DFT results

Compound, Space group, Theory, Remark, Result
AlBiS₆Sb₂, "R3m, No. 160", rVV10, -, hole effective mass (harmonic mean over directions) 0.683 m0
potassium cobalt selenide K₂CoSe₂, "Ibam, No. 72", r2SCAN+rVV10, -, formation energy relative to the convex hull 0.0 meV per atom; E_coh 3.44 eV atom⁻¹; ρ 3.48 g/cc
intermetallic MnCu₅In₂, "P4/mmm, No. 123", r²SCAN, -, ρλ figure of merit along the worst transport axis 28.3 ×10⁻¹⁶ Ω m²
Ba3Pt2ZrO9, P63/mmc, r²SCAN, -, √⟨u²⟩ per Cartesian component for Ba at 0 K 0.038 Å; √⟨u²⟩ per Cartesian component for Pt at 0 K 0.025 Å; √⟨u²⟩ per Cartesian component for Zr at 0 K 0.031 Å; √⟨u²⟩ per Cartesian component for O at 0 K 0.059 Å
V4AlC2P, P-6m2, r²SCAN, -, P 3p PDOS per atom integrated over occupied states 3.6; EF-referenced center of mass of the occupied P 3p partial DOS -4.70 eV
intermetallic Mg₂Cu₅Zn, "P4/mmm, No. 123", r²SCAN, -, ratio of absorption cross-section to particle volume for a small sphere suspended in water at wavelengths of 400 to 700 nm 27 μm²/μm³; ratio of absorption cross-section to particle volume for a small sphere suspended in water at wavelengths of 700 to 1350 nm 0.59 μm²/μm³
MgHfF6, R-3, r²SCAN, -, absolute value of eQV_zz/h at the hafnium nucleus 27.5 MHz; highest Hf NQR frequency 5.90 MHz; main component Vzz of the EFG tensor at F 5.79 ×10²¹ V/m²; asymmetry parameter of the electric field gradient at F 0.05
intermetallic SrRh₂Cu₄, "I4/mmm, No. 139", r²SCAN, -, bulk modulus K 129 GPa
intermetallic La₃Ir₄Zn₄, "Immm, No. 71", r²SCAN, -, ratio of absorption cross-section to particle volume for a small sphere suspended in water at wavelengths of 400 to 700 nm 13 μm²/μm³; ratio of absorption cross-section to particle volume for a small sphere suspended in water at wavelengths of 700 to 1350 nm 3.6 μm²/μm³
zirconium platinum antimonide Zr₆PtSb₂, "P-62m, No. 189", r²SCAN, -, resistivity ρa at T = 300 K 130 μΩ cm; c-axis resistivity at 300 K 21 μΩ cm
NOSb, "P-4, No. 81", r²SCAN, doubtful: two programs disagree under PBEsol, unit cell dimension c 7.046 Å
intermetallic NiPt₆Cu, "C2/m, No. 12", r2SCAN+SOC, -, Cu orbital moment for magnetization along the b axis -0.006 Bohr magnetons